Computed values

We ran revPBE on TiNbCo4 in F-43m (remark: doubtful: the cell isn't fully relaxed) and found that its cell volume is 303.7 Å³ and its number of atoms in the cell is 24. We ran r²SCAN on NiAs-type TiSb and found that its cell volume (4 atoms) is 88.20 Å³ and its volume per atom is 22.05 Å³. When Li3WO3F3 in R3 is calculated with PET-OMat-S+D3(BJ) (machine-learned potential), the cell volume (hexagonal axes) is 312.7 Å³ and the number of atoms in the cell is 30. When LiScPt in Cmcm is calculated with BEEF-vdW, the cell volume is 209.6 Å³ and the number of atoms in the cell is 12.